Computed values

| Crystal | Space group | Functional | Heat of formation [eV per atom] |
|---|---|---|---|
| N3Sc4Se | Pm-3m, no. 221 | PBE | -1.41 |